Computed values

La2AuSi (Pmmm) was studied in r2SCAN+SOC, where its cell volume (4 atoms) equals 104.1 Å³ and its volume per atom equals 26.03 Å³.
Within HSE, orthorhombic Hf2Al (Cmcm, no. 63) is found to have a unit cell volume (Z = 4) of 242.0 Å³.
hexagonal Sc2C (P6_3/mmc, no. 194) was studied in LDA, where its cell volume V equals 102.8 Å³ and its number of formula units Z equals 2.
Within r2SCAN+D4, trigonal BiAl2Te2 (P-3m1, no. 164) is found to have a unit cell volume (Z = 2) of 334.1 Å³ and a volume per atom of 33.41 Å³.
cubic BaSrAuP (F-43m, no. 216) was studied in rSCAN, where its cell volume V (Z = 4) equals 461.1 Å³.
wurtzite BeO (P63mc) was studied in MACE-MPA-0 (machine-learned potential), where its unit cell volume equals 28.28 Å³ and its number of atoms in the cell equals 4.
triclinic Tl3Au4Te3 (P-1, no. 2) was studied in r2SCAN+rVV10, where its unit cell volume (Z = 2) equals 570.4 Å³.
Within r²SCAN, Tl3AgMg2F9 (C2/m) is found to have a volume of the conventional unit cell of 435.6 Å³ and a number of atoms in the cell of 30.
Si was studied in LDA, where its volume of the conventional unit cell equals 159.9 Å³ and its number of atoms in the cell equals 8.
rhombohedral AuCoSe2 (R3m, no. 160) was studied in MACE-MPA-0 (machine-learned potential), where its volume of the conventional unit cell (hexagonal axes) equals 262.3 Å³, its number of formula units Z equals 3 and its volume per atom equals 21.86 Å³.
Within PBEsol+D3(BJ), trigonal Ga2AlAs3 (P3m1, no. 156) is found to have a unit-cell volume (Z = 1) of 134.9 Å³.
rhombohedral Pb3SnHgSe5 (R3m, no. 160) was studied in GGA-PBEsol, where its cell volume (hexagonal axes) equals 804.2 Å³ and its number of formula units Z equals 3.
Within r²SCAN, tetragonal RhPt4 (I4/m, no. 87) is found to have a volume of the conventional unit cell of 150.2 Å³, a number of formula units Z of 2 and a volume per atom of 15.02 Å³.
Within GGA-PBEsol, trigonal TlMnAsI6 (P312, no. 149) is found to have a cell volume of 344.2 Å³, a number of atoms in the cell of 9 and a volume per atom of 38.25 Å³.
Within r²SCAN, orthorhombic Cr3BeSiB4 (Imm2, no. 44) is found to have a unit cell volume (18 atoms) of 151.2 Å³.
Within PBE+U, Rb6FeNiO5 (Cm) is found to have a cell volume V (Z = 2) of 604.0 Å³ and a volume per atom of 23.23 Å³.
Within HSE, cubic Ca2ScBiO6 (Fm-3m, no. 225) is found to have a unit cell volume (Z = 4) of 541.4 Å³.
rhombohedral KScTe2 (R-3m, no. 166) was studied in HSE12, where its cell volume V (hexagonal axes, 12 atoms) equals 389.3 Å³.
Within r²SCAN, trigonal SrMgPd2Si2 (P-3m1, no. 164) is found to have a volume of the conventional unit cell of 116.5 Å³ and a number of formula units Z of 1.
NdAlO3 (R-3c) was studied in HSEsol, where its cell volume (hexagonal axes) equals 309.9 Å³ and its number of atoms in the cell equals 30.
MnNiAs2S6 (C2) was studied in rev-vdW-DF2, where its unit cell volume equals 373.0 Å³ and its number of atoms in the cell equals 20.
monoclinic Y2C2S (C2/m, no. 12) was studied in r2SCAN+rVV10, where its volume of the unit cell (10 atoms) equals 167.7 Å³.
Within GGA-PBE, SmCo2Sn2 (P4/nmm) is found to have a cell volume V (10 atoms) of 197.3 Å³.
Within PBEsol+U, orthorhombic MnS (Cmc2_1, no. 36) is found to have a cell volume V of 176.6 Å³ and a number of formula units Z of 4.
Within GGA-PBEsol, tetragonal W3NbSi8 (P4/mmm, no. 123) is found to have a unit cell volume (Z = 1) of 163.3 Å³ and a volume per atom of 13.61 Å³.
Within r²SCAN, monoclinic Mg2AgInSe4 (Cm, no. 8) is found to have a conventional cell volume of 434.1 Å³ and a number of formula units Z of 2.
Within GGA-PBEsol, Cu3POSe3 (Cm) is found to have a unit cell volume (16 atoms) of 291.7 Å³ and a volume per atom of 18.23 Å³.
monoclinic InAlS3 (C2/m, no. 12) was studied in HSE, where its conventional cell volume equals 434.0 Å³ and its number of formula units Z equals 4.
delta-CsSnI3 was studied in optB86b-vdW, where its unit-cell volume (Z = 4) equals 865.8 Å³ and its volume per atom equals 43.29 Å³.
tetragonal Ba2ZrTiO6 (P4mm, no. 99) was studied in GGA-PBE, where its conventional cell volume equals 142.3 Å³ and its number of formula units Z equals 1.
triclinic CaAg2VO4 (P-1, no. 2) was studied in r2SCAN+U, where its cell volume (80 atoms) equals 1167 Å³.
monoclinic TaMo2Se6 (C2/m, no. 12) was studied in r2SCAN+rVV10, where its volume of the conventional unit cell (18 atoms) equals 394.9 Å³.